First-principles data

At the r²SCAN+rVV10 level, TiO2(100) (P4_2/mnm) covered by tetragonal AgYTe2(100) shows a W_sep of 0.677 J/m2, a shortest nearest-neighbor distance across the interface of 2.19 Å and an interfacial dipole of 0.375 eV. At the HSE06 with spin–orbit coupling level, electrons in InGa3As4 [P-43m] shows a maximum PF/τ at room temperature of 0.91 ×10¹⁰ W/(m K² s), a maximum PF/τ at 600 K of 5.6 ×10¹⁰ W/(m K² s) and a maximum PF/τ at 900 K of 17 ×10¹⁰ W/(m K² s). At the r²SCAN+rVV10 level, As1 Ba4 O1 Sb1 [#63] shows a shear modulus of 22.1 GPa, a modulus of elasticity of 56.0 GPa, a Poisson's ratio σ of 0.27, a crystallographic density Dx of 5.27 g/cm^3, a bulk modulus B of 40.2 GPa and a universal elastic anisotropy (AU) of 0.28. According to DFT (r2SCAN), Ca3 Cu2 In9 [#71] has an average volume per atom of 23.9 Å^3/atom.